First-principles data

Calculations on Rh2IrCu (No. 123) with r2SCAN yield an average atomic basin volume of rhodium from Bader analysis of 14.0 Å³, an average atomic basin volume of iridium from Bader analysis of 14.5 Å³ and an average atomic basin volume of copper from Bader analysis of 10.9 Å³. Calculations on Bi5Rh2O12 (No. 12) with r2SCAN yield an average atomic basin volume of bismuth from Bader analysis of 17.3 Å³, an average atomic basin volume of rhodium from Bader analysis of 10.9 Å³ and an average atomic basin volume of oxygen from Bader analysis of 13.3 Å³. Calculations on AgPdRhF6 (No. 102) with r2SCAN yield an average atomic basin volume of silver from Bader analysis of 17.9 Å³, an average atomic basin volume of palladium from Bader analysis of 16.0 Å³, an average atomic basin volume of rhodium from Bader analysis of 12.4 Å³ and an average atomic basin volume of fluorine from Bader analysis of 13.5 Å³. With r2SCAN, we obtain for CaCuAu4 (C2/m) an average atomic basin volume of calcium from Bader analysis of 12.6 Å³, an average atomic basin volume of copper from Bader analysis of 11.3 Å³ and an average atomic basin volume of gold from Bader analysis of 22.2 Å³.